{"formula": "AuGaSc2", "sg": "Fm-3m", "xc": "r²SCAN", "remark": "doubtful", "mean magnitude of the group velocity on the Fermi surface [10⁵ m/s]": 4.109}
{"formula": "PtCoO2", "sg": "R-3m", "case": "+3% biaxial strain in the (10-10) plane", "xc": "optB88-vdW", "mean magnitude of the group velocity on the Fermi surface [10⁵ m/s]": 4.069, "strain energy per atom [meV atom⁻¹]": 28.41, "direction-averaged in-plane stress σ_ip (positive for tension) [GPa]": 13.46}
{"formula": "Cu2NiPt", "sg": "Pmmm", "xc": "PBEsol", "mean magnitude of the group velocity on the Fermi surface [10⁵ m/s]": 2.533, "G_VRH [GPa]": 64.98, "Hill Young's modulus E_H [GPa]": 176.6, "Poisson's ratio (Hill)": 0.359, "polycrystalline longitudinal sound velocity [km s⁻¹]": 4.758, "aggregate shear-wave velocity V_S [km s⁻¹]": 2.233}
{"formula": "NiOsSc2", "sg": "P4/mmm", "xc": "PBEsol", "mean magnitude of the group velocity on the Fermi surface [10⁵ m/s]": 4.677, "G_VRH [GPa]": 69.32, "Hill Young's modulus E_H [GPa]": 179.2, "elastic modulus C11 [GPa]": 258.3, "elastic modulus C12 [GPa]": 95.24, "elastic modulus C13 [GPa]": 89.69}